Calculated properties

InAl3N4 (space group Cm), Sn on In's site, in equilibrium with the phases into which the crystal would decompose | r2SCAN with HSE06 band edges (remark: further charges may be stable) | energy of defect formation with the Fermi level at the gap centre -0.12 eV
cubic ordered Ba$_{0.25}$Sr$_{0.75}$F$_{2}$ (space group Pm$\bar{3}$m, No. 221), Sr on the Ba site, in the growth that favours it most | r2SCAN with HSE06 band edges (remark: Its formation energy is below zero at every Fermi level, so either the crystal takes up this defect in bulk, or a competing phase that would limit it isn't listed) | energy of defect formation with the Fermi level at the gap centre -0.31 eV
tetragonal calcium selenate (space group I4$_{1}$/a, No. 88), F on the O site, in equilibrium with the phases into which the crystal would decompose | r2SCAN with HSE06 band edges | energy of defect formation with the Fermi level at the gap centre 1.17 eV
tetragonal yttrium molybdate (space group P$\bar{4}$2$_{1}$m, No. 113), O self-interstitial, in the growth that favours it most | r2SCAN with HSE06 band edges | energy of defect formation with the Fermi level at the gap centre 2.38 eV
tetragonal tribarium silicate (space group I4/mcm, No. 140), Ba vacancy, site 8h at 0.18 0.68 0, in the growth that favours it most | r2SCAN with HSE06 band edges (remark: further charges may be stable) | energy of defect formation with the Fermi level at the gap centre -0.74 eV
tetragonal Ag$_{2}$InGaSe$_{4}$ (space group I$\bar{4}$, No. 82), Ga on the In site, in the growth that favours it most | r2SCAN+rVV10 with HSE06 band edges | energy of defect formation with the Fermi level at the gap centre 0.05 eV
rhombohedral CaSn(BO$_{3}$)$_{2}$ (space group R$\bar{3}$, No. 148), Ca vacancy, in the growth that favours it most | r2SCAN with HSE06 band edges | energy of defect formation with the Fermi level at the gap centre 2.28 eV
tetragonal ordered BeTe$_{0.75}$Se$_{0.25}$ (space group P$\bar{4}$m2, No. 115), N on the Se site, in the growth that favours it most | r2SCAN with HSE06 band edges | energy of defect formation with the Fermi level at the gap centre 1.50 eV